DFT results

* Na2PbO2 (space group P212121): MACE-MPA-0+D3(BJ) (machine-learned potential) volume of the unit cell (20 atoms) 327.9 Å³
* In<sub>2</sub>Al<sub>2</sub>P<sub>3</sub>Sb (space group Cm): DFT-PBEsol volume of the unit cell 393.8 Å³, number of formula units Z 2, volume per atom 24.62 Å³
* SnS (space group Pm-3m): rSCAN volume of the unit cell (2 atoms) 43.96 Å³
* Ga (space group Cmce): DFT (r2SCAN) volume of the unit cell 153.5 Å³, number of atoms in the cell 8
* MgCu14Ga (space group Amm2): DFT (r2SCAN) volume of the unit cell 383.7 Å³, number of formula units Z 2, volume per atom 11.99 Å³
* antiperovskite Ca3SnO (space group Pm-3m): r2SCAN+SOC volume of the unit cell 112.5 Å³, number of atoms in the cell 5, volume per atom 22.51 Å³
* MAX-phase Ti<sub>2</sub>AlN: MACE-MPA-0 (machine-learned potential) volume of the unit cell 105.5 Å³, number of atoms in the cell 8
* Al4B3P7 (space group Cm): DFT-PBE volume of the unit cell (Z = 2) 462.9 Å³
* Co<sub>3</sub>GeSi<sub>5</sub> (space group P3m1): DFT (r2SCAN) volume of the unit cell (9 atoms) 115.4 Å³
* ordered Sc<sub>0.375</sub>Ga<sub>0.25</sub>Al<sub>0.375</sub>N (space group Pm): DFT (r2SCAN) volume of the unit cell 192.7 Å³, number of atoms in the cell 16
* Al<sub>2</sub>Si<sub>2</sub>O<sub>7</sub> (space group C2/m): SevenNet-0 (machine-learned potential) volume of the unit cell (22 atoms) 221.6 Å³
* Mo<sub>3</sub>Pt<sub>2</sub>Cu<sub>3</sub> (space group P-4m2): hybrid DFT (HSE06) volume of the unit cell 112.4 Å³, number of formula units Z 1